HSE predicts that TaNb4Mo (space group Cmmm) has a cell volume (Z = 2) of 208.7 Å³ and a volume per atom of 17.39 Å³.
r²SCAN predicts that Hf2NiAs2 (space group P63/mmc) has a cell volume of 170.0 Å³ and a number of atoms in the cell of 10.
TPSS gives LiBi (space group No. 194) a cell volume (4 atoms) of 92.08 Å³.
LDA predicts that ScTa2Fe (space group P4/mmm) has a cell volume (Z = 1) of 64.55 Å³.
GGA-PBEsol predicts that CaTiAsBr (space group No. 25) has a cell volume (4 atoms) of 89.77 Å³.
r²SCAN predicts that HfCoGa (space group P-62m) has a cell volume (Z = 3) of 135.7 Å³.
GGA-PBE gives NiAs-type CrSb (space group P63/mmc) a cell volume (Z = 2) of 81.84 Å³ and a volume per atom of 20.46 Å³.
GFN1-xTB (tight binding) predicts that ordered Sn0.3Ge0.4Si0.3 (space group No. 8) has a cell volume of 520.8 Å³ and a number of atoms in the cell of 20.
PET-MAD-S 1.6 (machine-learned potential) predicts that Ge3Sn3N8 (space group P-6) has a cell volume of 200.7 Å³ and a number of formula units Z of 1.
r²SCAN gives BaGa (space group No. 139) a cell volume of 513.6 Å³ and a number of atoms in the cell of 16.
PET-OMAD-S (machine-learned potential) predicts that ordered ZnS0.25Se0.75 (space group No. 115) has a cell volume (8 atoms) of 172.3 Å³.
GGA-PBE predicts that scheelite calcium wolframate has a cell volume (24 atoms) of 324.2 Å³.